Formula, Symmetry, Case, Method, Remark, Surface energy [J/m²]
Fe4Mn(001) slab, Fmmm, 9.9 Å slab, HSEsol, doubtful: it includes the strain energy of another functional's geometry, 1.8
Tl2PdSe2, Pbam, "(010) surface, ending in Tl over Se", r²SCAN+rVV10, -, 0.4
Tc5BeSi2, I4/mcm, (210) surface, r²SCAN, -, 2.5
Bi2CaSr6F10(103) slab, I4/mmm, -, r²SCAN, -, 0.6
Pd2RhV2(001) slab, I4/mmm, 9.4 Å slab, GGA-PBEsol, -, 1.5
Zn2BaSb2(010) slab, Pnma, 6.7 Å slab, DFT-LDA, doubtful: it includes the strain energy of another functional's geometry, 0.7
thiospinel V2CuS4(311) slab, -, -, r²SCAN+rVV10, -, 0.8
InRh2Ba(10-10) slab, R-3m, 4.0 Å slab, r²SCAN+SOC, doubtful: it includes the strain energy of another functional's geometry, 1.0
AlSc2Y2N5(110) slab, C2/m, 12.1 Å slab, DFT-LDA, doubtful: it includes the strain energy of another functional's geometry, 2.3
pyrite-type FeTe2, Pa-3, "(001) surface, 6.2 Å film", GGA-PBEsol, -, 0.9
HgAgBr3(11-2) slab, C2/m, -, r²SCAN+D4, -, 0.2
TaTiCN(11-20) slab, R3m, 9.2 Å slab, BEEF-vdW, doubtful: it includes the strain energy of another functional's geometry, 3.0
TmMn4Si2, P42/mnm, (100) surface, r²SCAN, -, 1.9
potassium chlorate(100) slab, Pnma, 2 O termination above K, r²SCAN, -, 0.1
Al3GaInSb5(010) slab, Imm2, 8.8 Å slab, PET-OMat-S (machine-learned potential), -, 0.5
Cu2SnTe2S, Cmc21, (010) surface, r²SCAN, -, 0.3